First-principles data

InAlSbAs (Pmm2)
functional: PBEsol
unit cell volume: 114.0 Å³
number of atoms in the cell: 4
volume per atom: 28.50 Å³

FeGaGe (F$\bar{4}$3m)
functional: HSEsol
remark: doubtful: a missing or small moment may come from starting with too little spin, or none
unit cell volume: 169.9 Å³
number of formula units Z: 4

YNi (Cmcm)
functional: r2SCAN
unit cell volume (8 atoms): 160.8 Å³

KNbS$_{2}$ (P6$_{3}$/mmc)
functional: r2SCAN+rVV10
unit cell volume (Z = 2): 158.5 Å³
volume per atom: 19.81 Å³

Cu$_{2}$ZnGeSe$_{2}$S$_{2}$ (Pmn2$_{1}$)
functional: r2SCAN+rVV10
unit cell volume: 317.6 Å³
number of atoms in the cell: 16

Cu4ScLa (P6/mmm, no. 191)
functional: r2SCAN
unit cell volume (Z = 1): 107.8 Å³
volume per atom: 17.96 Å³

corundum-type In$_{2}$O$_{3}$ (R$\bar{3}$c)
functional: WC
unit cell volume (hexagonal axes, Z = 6): 391.5 Å³

B1 YN
functional: MS2
unit cell volume: 116.2 Å³
number of formula units Z: 4

AuAgCl$_{6}$ (P312)
functional: rMS-RPBEl
unit cell volume: 209.9 Å³
number of formula units Z: 1
volume per atom: 26.23 Å³

ordered Sn$_{0.5}$Si$_{0.5}$O$_{2}$ (Pmma)
functional: r2SCAN
unit cell volume: 265.1 Å³
number of atoms in the cell: 12

Y$_{6}$LuScO$_{2}$ (Fm$\bar{3}$m)
functional: OFR2
unit cell volume (Z = 4): 914.9 Å³
volume per atom: 22.87 Å³

TiW$_{2}$CrCo$_{8}$ (P3m1)
functional: r2SCAN
unit cell volume (Z = 1): 146.7 Å³